Simulation summary

r2SCAN+rVV10 gives MgSc<sub>2</sub>WTe<sub>6</sub> (P1, no. 1) a volume of the unit cell of 2344 Å³ and a number of atoms in the cell of 80.
r2SCAN predicts that PuCoGa (C2/m, no. 12) has a volume of the unit cell of 216.8 Å³ and a number of atoms in the cell of 12.
r2SCAN+rVV10 gives PbCdSSe (R3m, no. 160) a volume of the unit cell (hexagonal axes, 12 atoms) of 293.1 Å³.
rev-vdW-DF2 predicts that TiWS2Se2 (P-3m1) has a volume of the unit cell (6 atoms) of 117.4 Å³.
r2SCAN gives CePdCuSi<sub>2</sub> (I-4m2, no. 119) a volume of the unit cell (10 atoms) of 171.0 Å³.
TPSS predicts that Pb2GeSi (R3m) has a volume of the unit cell (hexagonal axes) of 341.0 Å³ and a number of formula units Z of 3.
r2SCAN predicts that PaSi (Cmcm, no. 63) has a volume of the unit cell (8 atoms) of 170.4 Å³.
r2SCAN predicts that BaPd3 (R-3m) has a volume of the unit cell (hexagonal axes) of 735.5 Å³, a number of atoms in the cell of 36 and a volume per atom of 20.43 Å³.
PBE+U predicts that CaMn<sub>2</sub>O<sub>3</sub> (P2<sub>1</sub>/m, no. 11) has a volume of the unit cell of 174.4 Å³, a number of atoms in the cell of 12 and a volume per atom of 14.53 Å³.
r2SCAN predicts that Ti<sub>3</sub>In (P4/mmm, no. 123) has a volume of the unit cell of 72.53 Å³ and a number of formula units Z of 1.
r2SCAN gives Sc<sub>3</sub>TeSe (P6<sub>3</sub>mc, no. 186) a volume of the unit cell (10 atoms) of 238.2 Å³.
r2SCAN predicts that V2PdCu (P4/mmm) has a volume of the unit cell (4 atoms) of 52.65 Å³.
LDA predicts that Li2PtAl (F-43m) has a volume of the unit cell of 209.8 Å³ and a number of formula units Z of 4.
r2SCAN+U gives Ba<sub>2</sub>Nd<sub>2</sub>Fe<sub>4</sub>O<sub>11</sub> (Cmmm, no. 65) a volume of the unit cell of 486.4 Å³, a number of formula units Z of 2 and a volume per atom of 12.80 Å³.
r2SCAN+D3(BJ) gives InGaSb2Se2Te4 (Pm) a volume of the unit cell (20 atoms) of 590.5 Å³.
PBE+D3(BJ) gives AlBAs2 (P-6m2) a volume of the unit cell of 100.5 Å³ and a number of atoms in the cell of 4.
HSE06 predicts that Tl<sub>2</sub>FeF<sub>5</sub> (P4/mmm, no. 123) has a volume of the unit cell of 159.8 Å³ and a number of formula units Z of 1.
r2SCAN+rVV10 predicts that Ge<sub>7</sub>SiC<sub>8</sub> (R3m, no. 160) has a volume of the unit cell (hexagonal axes) of 590.4 Å³ and a number of formula units Z of 3.
r2SCAN gives Al3Ga2Sb2As3 (Cm) a volume of the unit cell (20 atoms) of 503.7 Å³.
SevenNet-0 (machine-learned potential) gives NaI (R-3m) a volume of the unit cell (hexagonal axes, 6 atoms) of 207.2 Å³.
HSEsol gives rock-salt CsH a volume of the unit cell of 246.5 Å³ and a number of atoms in the cell of 8.
r2SCAN+U gives FeIn2TeO8 (Cmmm) a volume of the unit cell of 283.4 Å³, a number of formula units Z of 2 and a volume per atom of 11.81 Å³.
AM05 gives HfTaC<sub>2</sub> (P4/mmm, no. 123) a volume of the unit cell (Z = 1) of 45.94 Å³.
MEAM (force field) predicts that Mn<sub>3</sub>Fe<sub>2</sub>Co<sub>3</sub> (Pmm2, no. 25) has a volume of the unit cell (Z = 1) of 93.79 Å³ and a volume per atom of 11.72 Å³.
PBEsol predicts that omeiite (OsAs<sub>2</sub>) (Pnnm, no. 58) has a volume of the unit cell (6 atoms) of 100.9 Å³.
PBE gives LiYSeTe (P3m1) a volume of the unit cell (4 atoms) of 104.7 Å³ and a volume per atom of 26.16 Å³.
PET-MAD-S 1.6 (machine-learned potential) gives ordered Hf<sub>0.75</sub>Zr<sub>0.25</sub>O<sub>2</sub> (I-42m, no. 121) a volume of the unit cell of 267.8 Å³ and a number of atoms in the cell of 24.
r2SCAN+rVV10 predicts that InAl<sub>2</sub>Sb<sub>3</sub> (P-4m2, no. 115) has a volume of the unit cell (Z = 2) of 370.9 Å³.
r2SCAN gives BaC<sub>2</sub> (Cmce, no. 64) a volume of the unit cell (12 atoms) of 277.6 Å³ and a volume per atom of 23.13 Å³.
PBEsol gives Pt<sub>3</sub>Mg<sub>2</sub>In (P4/mmm, no. 123) a volume of the unit cell (6 atoms) of 96.86 Å³ and a volume per atom of 16.14 Å³.
MS0 gives CaCo<sub>2</sub>Sn<sub>2</sub> (I4/mmm, no. 139) a volume of the unit cell of 195.3 Å³ and a number of atoms in the cell of 10.
r2SCAN+D3(BJ) predicts that AgAlO<sub>2</sub> (P3m1, no. 156) has a volume of the unit cell (Z = 1) of 42.23 Å³.